Computed values

We ran r²SCAN on KMg2InSe2S2 (space group Fmm2) and found that its D_calc is 3.222 g/cc, its average distance from each atom to its closest neighbor is 2.567 Å, its lattice parameter a is 8.994 Å, its cell parameter along the b axis is 9.621 Å, its lattice parameter c is 10.12 Å and its average distance from Mg to its 4 nearest neighbors is 2.563 Å.
When NaUO3 (space group Pnma) is calculated with r²SCAN+U, the calculated energy band gap is 2.4 eV.
We ran r²SCAN on CuMg2IrO6 (space group P2_1/c) and found that its stiffness coefficient c46 is -11.0 GPa.
When HgPSeS2 (space group C2/m) is calculated with rVV10, the lowest optical-branch frequency at the BZ center (negative for an imaginary mode) is -50.26 cm^-1.
When the (001) surface plane of Ag2CdO4 (space group I4_1/amd) is calculated with r²SCAN (remark: may be polar), the γ_surf is 0.7 J/m^2.
When Ni8Ru (space group I4/mmm) is calculated with r²SCAN+rVV10, the maximum atomic magnetic moment μ_max is 1.52 μ_B, the magnetic polarization J is 0.92 T, the abs((N_↑ − N_↓)/(N_↑ + N_↓)) at E_F is 53 % and the energy of the lowest non-ferromagnetic order relative to the ferromagnetic state is 78 meV per magnetic atom.
When BaRuAs (space group P4/nmm) (under biaxial strain of -1% in the (001) plane) is calculated with PBEsol, the lowest optical-branch frequency at the BZ center (negative for an imaginary mode) is 64.42 cm^-1.
When Bi4Te5Se (space group C2/m) is calculated with HSE06 + spin-orbit coupling, the σ/τ (no doping, third principal direction, T = 300 K) is 2.7 ×10¹⁸ per Ω m s, the σ/τ (no doping, third principal direction, T = 600 K) is 3.4 ×10¹⁸ per Ω m s and the σ/τ (no doping, third principal direction, T = 900 K) is 4.4 ×10¹⁸ per Ω m s.